When paraelectric SbSI (space group Pnma) is calculated with r2SCAN+rVV10, the cell volume V (Z = 4) is 360.8 Å³. When In₄Ga₂PAs₅ (space group C2, #5) is calculated with PET-OMat-S (machine-learned potential), the unit cell volume is 650.3 Å³ and the number of atoms in the cell is 24. We ran PBEsol on CaMgPH (space group R-3m) and found that its volume of the conventional unit cell (hexagonal axes, 24 atoms) is 433.9 Å³. We ran PET-OMat-S (machine-learned potential) on Ag3Cu3Pb2 (space group Pmm2) and found that its volume of the unit cell (Z = 1) is 150.5 Å³. We ran PET-MAD-S 1.6 (machine-learned potential) on ScCu₅Sb (space group P4/mmm, #123) and found that its unit cell volume is 109.8 Å³ and its number of atoms in the cell is 7. When YNi₂B₂C (yttrium nickel borocarbide) (space group I4/mmm, #139) is calculated with r²SCAN, the cell volume is 128.9 Å³ and the number of formula units Z is 2. When MnPtNi₂ (space group R-3m, #166) is calculated with vdW-DF (remark: not the ground state), the unit-cell volume (hexagonal axes, 12 atoms) is 163.7 Å³. When TaNb3Mo4 (space group Pmmm) is calculated with r²SCAN, the conventional cell volume is 133.3 Å³, the number of formula units Z is 1 and the volume per atom is 16.66 Å³. When Ta₃Mo₅ (space group C2, #5) is calculated with r2SCAN+SOC, the conventional cell volume (Z = 2) is 262.4 Å³ and the volume per atom is 16.40 Å³. We ran PET-OMat-S (machine-learned potential) on FeNi7B4 (space group Cmm2) and found that its unit cell volume is 210.4 Å³ and its number of atoms in the cell is 24. We ran r2SCAN+rVV10 on Sr₂InO₃Cl (space group P4/nmm, #129) and found that its unit cell volume is 240.9 Å³ and its number of atoms in the cell is 14. When PdNiSi₂ (space group Pmn2₁, #31) is calculated with LDA, the volume of the conventional unit cell (8 atoms) is 104.3 Å³.